First-principles data

HSE06 run on HfPdSi [Pnma], neutral Al interstitial, 24-atom cell, from the pure elements (remark: doubtful: it includes the strain energy of another functional's geometry) finished: defect formation energy = 5.20 eV